{"formula": "Cd1 Cs1 O4 P1", "sg": "P2_1", "xc": "r2SCAN meta-GGA", "highest e_31,f under substrate clamping [C/m²]": 0.28, "maximum energy harvesting figure of merit [GPa]": 1.2}
{"formula": "BaCu2V2O8", "sg": "I-42d", "xc": "r²SCAN and HSE06", "highest e_31,f under substrate clamping [C/m²]": 0.51, "maximum energy harvesting figure of merit [GPa]": 2.3}